Simulation summary

[r²SCAN] HfMoNi6 [#25]: conventional cell volume (Z = 1) = 96.56 Å³, volume per atom = 12.07 Å³